Calculated properties

1. marcasite-type RuP2 (space group Pnnm): B3LYP cell volume V (Z = 2) 90.06 Å³
2. hexagonal diamond (C): CHGNet 0.3.0 (machine-learned potential) unit-cell volume (4 atoms) 22.91 Å³
3. Si₂P₂S (space group Cmc2₁): SevenNet-0 (machine-learned potential) volume of the unit cell 402.8 Å³, number of formula units Z 4
4. BiClF₂ (space group P-3m1): r2SCAN+rVV10 volume of the conventional unit cell (4 atoms) 79.16 Å³
5. Ba₂Zn₂OSe₂F₂ (space group I4/mmm): PBEsol unit cell volume 336.3 Å³, number of formula units Z 2
6. Fr₂USe₃ (space group Cmcm): r2SCAN+rVV10 conventional cell volume 1002 Å³, number of atoms in the cell 24
7. Ca3MgSe4 (space group Cmmm): r2SCAN+rVV10 unit cell volume (Z = 2) 390.9 Å³
8. Pt₄In₃Ge₄ (space group R-3m): LDA conventional cell volume (hexagonal axes) 614.1 Å³, number of atoms in the cell 33, volume per atom 18.61 Å³